Computed values

r²SCAN+U run on NiP₃O₉ [Pccn] finished: cell volume V = 626.6 Å³, number of atoms in the cell = 52, volume per atom = 12.05 Å³
vdW-DF2 run on Hg4SSeTe2 [C2/m] finished: unit cell volume = 470.2 Å³, number of atoms in the cell = 16
DFT-r2SCAN run on Li2CaGeO4 [I-42m] finished: volume of the unit cell (Z = 2) = 172.8 Å³
DFT-PBEsol run on Ti₂AuNiCu₂In₂ [P4̄m2] finished: unit cell volume = 121.5 Å³, number of atoms in the cell = 8, volume per atom = 15.19 Å³
r²SCAN+rVV10 run on Al4Sb3P [I-42m] finished: cell volume V = 427.2 Å³, number of formula units Z = 2
DFT-r2SCAN run on Nd2Ni12P7 [P-6] finished: conventional cell volume (Z = 1) = 263.8 Å³
OFR2 run on LuAuSi [P6₃mc] finished: unit-cell volume (6 atoms) = 112.8 Å³
BLYP run on LiN₃ [C2/m] finished: unit cell volume (8 atoms) = 94.80 Å³, volume per atom = 11.85 Å³
DFT-PBEsol run on Pb4SSe2Te [P2/m] finished: cell volume = 232.0 Å³, number of atoms in the cell = 8
DFT-HSE06 run on SrMgAg₂Zn₂ [P3̄m1] finished: unit cell volume (6 atoms) = 135.0 Å³
DFT-PBEsol run on Mg2C3 [C2/m] finished: cell volume (10 atoms) = 107.8 Å³, volume per atom = 10.79 Å³
DFT-r2SCAN run on Hg₅SSeTe₃ [R3m] finished: unit cell volume (hexagonal axes, 30 atoms) = 973.7 Å³
DFT-r2SCAN run on Sc₃CoAl₃Ge₂ [P6̄2m] finished: cell volume V (9 atoms) = 151.0 Å³, volume per atom = 16.78 Å³
DFT-PBEsol run on Cr₂Ir₃Cu [P4/mmm] finished: cell volume V = 76.67 Å³, number of formula units Z = 1
DFT-PBEsol run on hexagonal InGaO3 [P63/mmc] finished: cell volume V (10 atoms) = 115.8 Å³, volume per atom = 11.58 Å³
DFT-r2SCAN run on Ni₃PtAg₂Cu₂Al₈ [Fmm2] finished: conventional cell volume (Z = 4) = 879.2 Å³
DFT-r2SCAN run on Ba3Ni2O6 [I4/mmm] finished: conventional cell volume = 328.5 Å³, number of formula units Z = 2, volume per atom = 14.93 Å³
DFT-r2SCAN run on EuH₂ [Pnma] finished: volume of the conventional unit cell (Z = 4) = 159.2 Å³
RPBE run on RuCo2Si6 [I4/mmm] finished: unit cell volume (18 atoms) = 247.2 Å³
PET-MAD-S 1.6+D3(BJ) (machine-learned potential) run on BSeF [R3m] finished: volume of the unit cell (hexagonal axes) = 141.1 Å³, number of atoms in the cell = 9, volume per atom = 15.68 Å³
DFT-PBEsol run on TaTi₂ [Fd3̄m] finished: cell volume (24 atoms) = 402.3 Å³
rVV10 run on SbSeCl [C2/m] finished: cell volume = 336.6 Å³, number of formula units Z = 4, volume per atom = 28.05 Å³
DFT-r2SCAN run on Cs₃TaTe₂Po₂ [Fmm2] finished: cell volume V (Z = 4) = 1627 Å³, volume per atom = 50.86 Å³
r²SCANh run on 3C-Ag finished: conventional cell volume (4 atoms) = 69.36 Å³, volume per atom = 17.34 Å³